Computed values

At the r2SCAN+rVV10 level, monoclinic Cs(NH3)OH (#14) shows a pressure coefficient of the band gap dE_g/dP of 203 meV/GPa, a computed slope of Eg versus the natural logarithm of volume of -5.00 eV, a computed change in the smallest direct energy gap per unit volumetric strain of -5.21 eV and a bulk modulus −V(∂P/∂V) of 24.6 GPa.
At the DFT-r2SCAN level, orthorhombic YAgZrS4 (#74) shows a pressure coefficient of the band gap dE_g/dP of -44.0 meV/GPa, a computed slope of Eg versus the natural logarithm of volume of 2.95 eV, a computed change in the smallest direct energy gap per unit volumetric strain of 2.95 eV and a bulk modulus −V(∂P/∂V) of 67.0 GPa.